Simulation summary

When Mg₃Pt₁₂Ga (space group P4/mmm, tetragonal) is calculated with r²SCAN, the formation energy relative to the convex hull is 5 meV per atom, the cohesive energy per atom is 5.34 eV/atom, the D(E_F) is 0.83 per eV per atom, the γ_band is 31.2 mJ/(mol K²), the mass density is 17.08 g/cm³ and the E_form (SOC) is -0.553 eV/atom.
We ran r²SCAN on La₂YGa (space group Cmcm, orthorhombic) and found that its formation energy relative to the convex hull is 77 meV per atom, its cohesive energy per atom is 4.03 eV/atom, its D(E_F) is 0.93 per eV per atom, its γ_band is 8.76 mJ/(mol K²) and its mass density is 5.63 g/cm³.
When Pd₂ZrSn (space group Fm-3m, cubic) is calculated with r²SCAN, the formation energy relative to the convex hull is 47 meV per atom, the cohesive energy per atom is 5.04 eV/atom, the D(E_F) is 0.41 per eV per atom, the γ_band is 3.84 mJ/(mol K²), the mass density is 9.80 g/cm³ and the E_form (SOC) is -0.746 eV/atom.
When BaRuZn₂In (space group P4/mmm, tetragonal) is calculated with r²SCAN, the formation energy relative to the convex hull is 88 meV per atom, the cohesive energy per atom is 2.98 eV/atom, the D(E_F) is 0.37 per eV per atom, the γ_band is 4.35 mJ/(mol K²) and the mass density is 6.47 g/cm³.
We ran r²SCAN on Pr₂Ni₂In (space group P4/mbm, tetragonal) and found that its formation energy relative to the convex hull is 25 meV per atom, its D(E_F) is 0.65 per eV per atom, its γ_band is 7.70 mJ/(mol K²) and its mass density is 7.76 g/cm³.
When Au₇Al₂Sn₂ (space group P-1, triclinic) is calculated with r²SCAN, the formation energy relative to the convex hull is 62 meV per atom, the cohesive energy per atom is 3.59 eV/atom, the D(E_F) is 0.32 per eV per atom, the γ_band is 8.1 mJ/(mol K²), the mass density is 12.92 g/cm³ and the E_form (SOC) is -0.173 eV/atom.
When YHf₃ (space group P6₃/mmc, hexagonal) is calculated with r²SCAN, the formation energy relative to the convex hull is 116 meV per atom, the cohesive energy per atom is 5.69 eV/atom, the D(E_F) is 0.73 per eV per atom, the γ_band is 6.88 mJ/(mol K²), the mass density is 10.62 g/cm³ and the E_form (SOC) is 0.116 eV/atom.
We ran r²SCAN on Ag₄Se₂F (space group Cmcm, orthorhombic) and found that its formation energy relative to the convex hull is 35 meV per atom, its cohesive energy per atom is 2.89 eV/atom, its D(E_F) is 0.22 per eV per atom, its γ_band is 3.64 mJ/(mol K²) and its mass density is 7.54 g/cm³.